Computed values

| Compound | Symmetry | Theory | Remark | Formation energy per atom [eV per atom] |
|---|---|---|---|---|
| CdZr2Sc2 | I4/mmm, tetragonal | revTPSS | doubtful: it includes the strain energy of another functional's geometry | -0.13 |
| BaSrZn2Si2 | P4mm | DFT-PBEsol | - | -0.39 |